Calculated properties

Within r2SCAN+rVV10, PtSSe/hafnium diselenide bilayer is found to have an Eb of 14.35 meV Å⁻², an interlayer spacing of 3.461 Å and an interface dipole barrier of -0.033 eV.

MoSSe/MoSeTe bilayer was studied in r2SCAN+rVV10, where its Eb equals 17.57 meV Å⁻², its interlayer spacing equals 3.773 Å and its interface dipole barrier equals 0.072 eV.

MoSSe/ZrSeS bilayer was studied in r2SCAN+rVV10, where its Eb equals 15.56 meV Å⁻², its interlayer spacing equals 3.404 Å and its interface dipole barrier equals -0.077 eV.

W₀.₇₅Mo₀.₂₅S₂/tungsten diselenide bilayer was studied in r2SCAN+rVV10, where its Eb equals 17.73 meV Å⁻², its interlayer spacing equals 3.50 Å and its interface dipole barrier equals 0.02 eV.

MoS2 on HfSe3 was studied in r2SCAN+rVV10, where its Eb equals 17.3 meV Å⁻², its interlayer spacing equals 3.47 Å and its interface dipole barrier equals 0.0961 eV.

W₀.₇₅Mo₀.₂₅S₂/WTeS bilayer was studied in r2SCAN+rVV10, where its Eb equals 18.0 meV Å⁻², its interlayer spacing equals 3.39 Å and its interface dipole barrier equals -0.0329 eV.

Within r2SCAN+rVV10, PbBi₂Te₄/hafnium disulfide bilayer is found to have an Eb of 13.47 meV Å⁻², an interlayer spacing of 3.475 Å and an interface dipole barrier of -0.101 eV.

arsenene/MgAl₂Se₄ bilayer was studied in r2SCAN+rVV10, where its Eb equals 10.97 meV Å⁻², its interlayer spacing equals 3.892 Å and its interface dipole barrier equals 0.066 eV.

MoSTe/gallium(II) sulfide bilayer was studied in r2SCAN+rVV10, where its Eb equals 14.83 meV Å⁻², its interlayer spacing equals 3.718 Å and its interface dipole barrier equals 0.00 eV.

Within r2SCAN+rVV10, MgPSe₃/bismuth tellurochloride bilayer is found to have an Eb of 10.0 meV Å⁻², an interlayer spacing of 3.42 Å and an interface dipole barrier of 0.0356 eV.

Within r2SCAN+rVV10, PtSeS on WSTe (remark: unreliable, as it has next to no gap) is found to have an Eb of 16.9 meV Å⁻² and an interlayer spacing of 3.61 Å.

MoSSe/W₀.₂₅Mo₀.₇₅Te₂ bilayer was studied in r2SCAN+rVV10, where its Eb equals 17.43 meV Å⁻², its interlayer spacing equals 3.731 Å and its interface dipole barrier equals 0.048 eV.

Within r2SCAN+rVV10, tungsten diselenide/W₀.₅Mo₀.₅Te₂ bilayer is found to have an Eb of 17.4 meV Å⁻², an interlayer spacing of 3.73 Å and an interface dipole barrier of 0.0479 eV.

ZrNI on SnSe2 was studied in r2SCAN+rVV10, where its Eb equals 13.5 meV Å⁻², its interlayer spacing equals 3.67 Å and its interface dipole barrier equals -0.0612 eV.

Within r2SCAN+rVV10, molybdenum diselenide/SiH bilayer is found to have an Eb of 9.86 meV Å⁻², an interlayer spacing of 2.75 Å and an interface dipole barrier of 0.0351 eV.

lanthanum oxychloride/molybdenum disulfide bilayer was studied in r2SCAN+rVV10, where its Eb equals 13.4 meV Å⁻², its interlayer spacing equals 3.30 Å and its interface dipole barrier equals -0.0944 eV.